| Crystal | Space group | System | Theory | Remark | Result |
|---|---|---|---|---|---|
| Ba4AgAuO6 | Cmcm | barium antisite on the gold site | r²SCAN with HSE06 band edges | further charges may be stable | no. of unpaired electrons for defect charge 0 1; no. of unpaired electrons for defect charge -1 0.00 |
| SrY2S4 | Cmcm | nitrogen substitutional on sulfur, Wyckoff position 8f (0, 0.27, 0.61) | r²SCAN+rVV10 with HSE06 band edges | further charges may be stable | no. of unpaired electrons for defect charge +3 0.00; no. of unpaired electrons for defect charge 0 1; no. of unpaired electrons for defect charge -1 0.00 |
| rhombohedral BiAlO3 | R3c | chlorine substitutional on oxygen | r²SCAN with HSE06 band edges | further charges may be stable | no. of unpaired electrons for defect charge +1 0.00; no. of unpaired electrons for defect charge 0 1 |
| double perovskite Sr2DyNbO6 | - | lanthanum substitutional on strontium | r²SCAN with HSE06 band edges | further charges may be stable | no. of unpaired electrons for defect charge +1 0.00; no. of unpaired electrons for defect charge 0 1 |
| alpha-ZnP2O6 | C2/c | Zn vacancy | r²SCAN with HSE06 band edges | - | no. of unpaired electrons for defect charge -1 1; no. of unpaired electrons for defect charge -2 0.00 |
| CaSnF6 | Fm-3m | fluorine self-interstitial | r²SCAN with HSE06 band edges | - | no. of unpaired electrons for defect charge 0 1; no. of unpaired electrons for defect charge -1 0.00 |
| ordered CuInTe1.5S0.5 | C2 | tin substitutional on indium | r²SCAN+rVV10 with HSE06 band edges | - | no. of unpaired electrons for defect charge +1 0.00; no. of unpaired electrons for defect charge 0 1; no. of unpaired electrons for defect charge -1 0.00 |
| orthorhombic perovskite SrZrO3 | Pnma | zirconium self-interstitial | r²SCAN with HSE06 band edges | further charges may be stable | no. of unpaired electrons for defect charge +4 0.00; no. of unpaired electrons for defect charge +1 1 |
| Rb2PbO3 | Pnma | oxygen vacancy, on the 8d position, fractional coordinates 0.01, 0.12, 0.73 | r²SCAN with HSE06 band edges | further charges may be stable | no. of unpaired electrons for defect charge +2 0.00; no. of unpaired electrons for defect charge +1 1; no. of unpaired electrons for defect charge 0 0.00 |
| Bi12GeO20 | I23 | bismuth vacancy | r²SCAN with HSE06 band edges | further charges may be stable | no. of unpaired electrons for defect charge +2 1; no. of unpaired electrons for defect charge +1 2; no. of unpaired electrons for defect charge -3 0.00 |
| Sr3P14 | P21/c | sulfur substitutional on phosphorus, Wyckoff 4e, x = 0.43, y = 0.55, z = 0.82 | r²SCAN with HSE06 band edges | further charges may be stable | no. of unpaired electrons for defect charge +1 0.00; no. of unpaired electrons for defect charge 0 1; no. of unpaired electrons for defect charge -1 0.00 |
| Mg2TaN3 | C2/m | carbon substitutional on nitrogen, 4i site at (0.23, 0, 0.74) | r²SCAN with HSE06 band edges | further charges may be stable | no. of unpaired electrons for defect charge 0 1; no. of unpaired electrons for defect charge -1 0.00 |
| MgSeO3 | Pnma | chlorine substitutional on oxygen, on the 8d position, fractional coordinates 0.18, 0.08, 0.36 | r²SCAN with HSE06 band edges | - | no. of unpaired electrons for defect charge +1 0.00; no. of unpaired electrons for defect charge 0 1; no. of unpaired electrons for defect charge -1 0.00 |
| P4ON6 | Pnnm | oxygen vacancy | r²SCAN with HSE06 band edges | further charges may be stable | no. of unpaired electrons for defect charge +2 0.00; no. of unpaired electrons for defect charge 0 0.00; no. of unpaired electrons for defect charge -1 1; no. of unpaired electrons for defect charge -2 0.00 |
| BaSi6ON8 | Imm2 | barium vacancy | r²SCAN with HSE06 band edges | - | no. of unpaired electrons for defect charge -1 1; no. of unpaired electrons for defect charge -2 0.00 |
| AgGaGeS4 | I-4 | silicon substitutional on gallium | r²SCAN with HSE06 band edges | - | no. of unpaired electrons for defect charge +1 0.00; no. of unpaired electrons for defect charge 0 1; no. of unpaired electrons for defect charge -1 0.00 |